compound; space group; method; result
RbAg2FeO3; Pnma; PBE+U; "unit cell volume 455.6 Å³; number of atoms in the cell 28; volume per atom 16.27 Å³"
orthorhombic LuFeO3; -; r2SCAN+U; "unit cell volume 219.2 Å³; number of formula units Z 4"
Be2Cd4ZnHgSe8; Cm; PW91; unit cell volume (32 atoms) 822.0 Å³
Rb3Pt2Sc3S10; Cm; r2SCAN+rVV10; "unit cell volume 898.2 Å³; number of atoms in the cell 36; volume per atom 24.95 Å³"
Ti4Se3Te5; Pm; PBE+D3(BJ); "unit cell volume 288.4 Å³; number of formula units Z 1; volume per atom 24.03 Å³"
CuCd2GaTe4; I-42m; r2SCAN+rVV10; "unit cell volume 489.3 Å³; number of atoms in the cell 16; volume per atom 30.58 Å³"
Ra5Bi2O2; P4/mmm; r2SCAN+rVV10; "unit cell volume (9 atoms) 333.0 Å³; volume per atom 37.00 Å³"
Sr8Bi5As; I-4; GGA-PBEsol; unit cell volume (Z = 2) 977.5 Å³
PtPbS; Pca21; PET-MAD-S 1.6 (machine-learned potential); "unit cell volume 248.2 Å³; number of atoms in the cell 12"
CsV4S8; C2; r²SCAN; "unit cell volume 670.0 Å³; number of formula units Z 2"
ordered ZrS1.5Se0.5; Pmn21; PET-MAD-S 1.6+D3(BJ) (machine-learned potential); "unit cell volume 285.0 Å³; number of atoms in the cell 12; volume per atom 23.75 Å³"
BaCa2CdSi2O8; P-3m1; SevenNet-0 (machine-learned potential); "unit cell volume 196.9 Å³; number of formula units Z 1"